DFT results

## trigonal SnMgSe2 (P-3m1, No. 164)
HSE06 results
formation enthalpy: -0.82 eV/atom

## hexagonal Pb3Ca5 (P63/mcm, No. 193)
r2SCAN results
formation enthalpy: -0.68 eV/atom

## WRh2 (Pnma)
r2SCAN results
average imaginary part of the interband relative permittivity (800–2500 nm): 57

## cubic Zn2AuTi (F-43m, No. 216)
r2SCAN results
formation enthalpy: -0.28 eV/atom